Simulation summary

Calculations on ordered Cd0.5Hg0.5S0.5Se0.5 in P3m1 with PET-OMAD-S (machine-learned potential) yield a B0 of 54 GPa.